Computed values

Compound; Functional; Total spin moment per formula unit [μB]
Heusler Co2VSi; r²SCAN; 3.0